Simulation summary

| Formula | Space group | Functional | Width of hyperbolic range [eV] | Mean interband ε2 from 800 to 2500 nm |
|---|---|---|---|---|
| Sr₂Pt₄AlGe₃ | P4̄m2 | r2SCAN | 0.00 | 38 |